Computed values

AgIrMg₂ (P4/mmm) | DFT-r2SCAN | unit-cell volume: 63.84 Å³ | number of atoms in the cell: 4
Ti3Ru (P4/mmm) | DFT-r2SCAN | conventional cell volume (Z = 1): 63.10 Å³ | volume per atom: 15.77 Å³
Fe₂Ge₂Y (I4/mmm) | DFT-r2SCAN (remark: doubtful: it relaxed to a cell whose proportions differ from the given one's by over 8%) | volume of the conventional unit cell: 166.8 Å³ | number of atoms in the cell: 10 | volume per atom: 16.68 Å³
AlCTaTi (P-6m2) | MACE-MPA-0 (machine-learned potential) | volume of the unit cell (8 atoms): 113.1 Å³